First-principles data

orthorhombic C<sub>6</sub>HCl<sub>6</sub>N (Pbcm, no. 57)
functional: r²SCAN+rVV10
2p orbital population per C atom (occupied states): 2.4
C 2p-band center vs. VBM (occupied states): -5.68 eV
1s orbital population per H atom (occupied states): 0.7
H 1s-band center vs. VBM (occupied states): -6.40 eV
2p orbital population per N atom (occupied states): 3.6
N 2p-band center vs. VBM (occupied states): -3.94 eV

tetragonal TlBi<sub>2</sub>O<sub>4</sub>Br (P4/mmm, no. 123)
functional: DFT-r2SCAN
6p orbital population per Bi atom (occupied states): 1.5
Bi 6p-band center vs. VBM (occupied states): -3.38 eV
4p orbital population per Br atom (occupied states): 5.6
Br 4p-band center vs. VBM (occupied states): -1.68 eV
2p orbital population per O atom (occupied states): 4.9
O 2p-band center vs. VBM (occupied states): -2.55 eV